Simulation summary

cubic Ni-In compound NiIn2 (No. 225), +1% biaxial strain in the (001) plane by PBEsol+DMFT => electronic heat capacity coefficient γ 3.585 mJ/(mol K²)
B2 ScRu (No. 221) by PBEsol+DMFT => electronic heat capacity coefficient γ 4.208 mJ/(mol K²)
monoclinic manganese oxide Mn5O8 (No. 12) by r2SCAN+U, quasi-harmonic to first order, at constant pressure, with the electrons' part, if any => heat capacity at constant pressure at 300 K by r2SCAN+U 239 J/(mol K)
SrNb5O8 (P4/m) by r2SCAN meta-GGA => energy above hull 3 meV/atom, cohesive energy 6.74 eV/atom, states at Fermi level 0.13 per eV per atom, unenhanced Sommerfeld coefficient 4.2 mJ/(mol K²), density 6.39 g/cm³
monoclinic Ti-Cd compound Ti2Cd (No. 12) by PBEsol+DMFT => electronic heat capacity coefficient γ 6.402 mJ/(mol K²)
tetragonal Y-Mg-Rh-Al compound YMgRh4Al2 (No. 123) by r2SCAN meta-GGA => energy above hull 75 meV/atom, cohesive energy 5.25 eV/atom, states at Fermi level 0.23 per eV per atom, unenhanced Sommerfeld coefficient 4.40 mJ/(mol K²), density 7.93 g/cm³
orthorhombic Rb-Au-Tl compound Rb2Au3Tl (No. 51) by r2SCAN meta-GGA => energy above hull 0.0 meV/atom, cohesive energy 2.64 eV/atom, states at Fermi level 0.09 per eV per atom, unenhanced Sommerfeld coefficient 1.32 mJ/(mol K²), density 9.00 g/cm³, formation energy with spin-orbit coupling -0.320 eV/atom
rhombohedral Ba-Rh-Sn compound BaRh2Sn (No. 166) by PBEsol+DMFT => electronic heat capacity coefficient γ 8.152 mJ/(mol K²)
rhombohedral hafnium vanadium carbide HfV2C2 (No. 166) by PBEsol+DMFT => electronic heat capacity coefficient γ 6.115 mJ/(mol K²)
orthorhombic Y-Ni-In compound Y2Ni9In (No. 65) by r2SCAN meta-GGA => energy above hull 43 meV/atom, cohesive energy 4.66 eV/atom, states at Fermi level 0.72 per eV per atom, unenhanced Sommerfeld coefficient 20.4 mJ/(mol K²), density 8.03 g/cm³
hexagonal hafnium titanium cobalt arsenide Hf3Ti3CoAs2 (No. 189) by r2SCAN meta-GGA => energy above hull 13 meV/atom, cohesive energy 5.60 eV/atom, states at Fermi level 0.76 per eV per atom, unenhanced Sommerfeld coefficient 16.11 mJ/(mol K²), density 9.66 g/cm³, formation energy with spin-orbit coupling -0.752 eV/atom
hexagonal Zr2NiSbP (No. 194), +1.2% biaxial strain in the (0001) plane by PBEsol+DMFT => electronic heat capacity coefficient γ 5.845 mJ/(mol K²)
CuSe (Cmcm) by r2SCAN meta-GGA => energy above hull 19 meV/atom, cohesive energy 3.40 eV/atom, states at Fermi level 0.30 per eV per atom, unenhanced Sommerfeld coefficient 1.44 mJ/(mol K²), density 6.02 g/cm³ [lab value: CuSe (P63/mmc): cohesive energy = 603 kJ/mol (heats of formation); CuSe (klockmannite, P63/mmc): density = 5.99 g/cm³ (natural mineral)]
orthorhombic Ta-Ni-Rh compound Ta2Ni3Rh3 (No. 47) by r2SCAN meta-GGA => energy above hull 5 meV/atom, cohesive energy 6.27 eV/atom, states at Fermi level 0.51 per eV per atom, unenhanced Sommerfeld coefficient 9.52 mJ/(mol K²), density 13.22 g/cm³, formation energy with spin-orbit coupling -0.500 eV/atom
Ba2SrSnN (P4/mmm) by r2SCAN+rVV10 => energy above hull 60 meV/atom, cohesive energy 3.68 eV/atom, states at Fermi level 0.60 per eV per atom, unenhanced Sommerfeld coefficient 7.15 mJ/(mol K²), density 5.20 g/cm³, formation energy with spin-orbit coupling -0.752 eV/atom
tetragonal Rh-Cu compound RhCu3 (No. 139), (100) facet, 7.3 Å film by PBEsol+DMFT => electronic heat capacity coefficient γ 10.848 mJ/(mol K²)